Simulation summary

Crystal, Symmetry, Theory, Remark, Total spin moment [μB/formula unit]
trigonal SrZnO2, P3_121, HSE06, -, 0.00
tetragonal CdZnCl4, I-4, r²SCAN+rVV10, -, 0.00
tetragonal Ti2Ag, I4/mmm, r²SCAN, -, 0.00
monoclinic Cs3Y2PaS6, C2/m, r²SCAN+rVV10, -, 0.00
tetragonal Ti4CoCu8Al3, P4/mmm, MS-B86bl, another spin order may be lower, 5.16
monoclinic K2ZrO3, C2/m, r²SCAN, -, 0.00
monoclinic Ga2S3, C2/m, r²SCAN, -, 0.00
monoclinic KLaCr2O8, P2_1/c, r²SCAN+U, -, 0.00
gamma-Ni31Si12, -, B3LYP, -, 0.00
cubic YMnNi4, F-43m, r²SCAN, -, 5.61
monoclinic NiS2O7, C2, r²SCAN+U, -, 0.00
tetragonal HfAl2Ge, I-4m2, r²SCAN, -, 0.00
triclinic RhTaF8, P-1, r²SCAN+rVV10, -, 0.00
orthorhombic Zr2Fe, Cmcm, HSE12s, doubtful: it relaxed to a cell whose proportions differ from the given one's by over 8%; another spin order may be lower, 2.74
orthorhombic Ta4Cr3Fe, Pmmm, r²SCAN, -, 1.48
Cd3BeSe4, P-43m, r²SCAN+rVV10, -, 0.00